With r²SCAN, we obtain for As₂CaPd₄ (P4₂/mnm) a D_calc of 8.44 g/cm3, an energy relative to competing phases of -6 meV/atom, a cohesive energy of 4.16 eV atom⁻¹ and a DOS at E_F of 0.47 per eV per atom.
Calculations on CuMo₂Nb (P4/mmm) with PBEsol yield a formation energy of 0.14 eV atom⁻¹.
Calculations on Ti3Se (I-4) with r²SCAN yield a formation energy of -0.70 eV atom⁻¹.
Calculations on lithium replacing zinc in Cu₂O₁₄Sr₉Zn₄ (C2/m) (site multiplicity 4, Wyckoff letter i, coordinates 0.39, 0, 0.8) with r²SCAN with HSE06 band edges (remark: further charges may be stable) yield a ZPL position for electron capture by a center of charge 0 of 2.75 eV, a structural relaxation energy after a defect of charge 0 captures an electron of 0.71 eV, a mean phonon energy of the q → q − 1 electron-capture transition with q = 0 of 57 meV, a lower bound on the Huang–Rhys factor S for electron capture in charge state 0 of 12.6, a classical electron capture barrier ΔE_b (initial charge 0) of 1.46 eV and a luminescence peak if a centre of charge 0 captures an electron radiatively of 2.04 eV.
With r²SCAN+rVV10 shifted to the HSE06 gap, we obtain for Cs₄In₂S₅ (P-1) a n_∞ of 2.00, an electronic part of the relative permittivity (ε_el) of 4.01, a refractive index n (λ = 589 nm) of 2.08, a long-wavelength refractive-index anisotropy of 0.078, a Δn(589 nm) of 0.093 and a reciprocal dispersive power of 17.
Calculations on Nb12Rh3Ir (Pmmm) with r²SCAN yield a C44 of 74.1 GPa, a C55 of 74.2 GPa and a C66 of 74.4 GPa.
Calculations on electrons as charge carriers in wurtzite beryllium oxide with HSE06+SOC yield a maximum power factor per unit relaxation time (PF/τ) at room temperature of 3.2 ×10¹⁰ W/(m K² s), a maximum power factor per unit relaxation time (PF/τ) at 600 K of 8.7 ×10¹⁰ W/(m K² s) and a maximum power factor per unit relaxation time (PF/τ) at 900 K of 16 ×10¹⁰ W/(m K² s).
With r²SCAN+rVV10, we obtain for the InSe(0001) [P-6m2]/SiO₂(001) [I-42d] interface a work of separation of 0.68 J/m², a shortest interfacial contact distance of 2.08 Å and an interfacial dipole shift of -2.15 eV.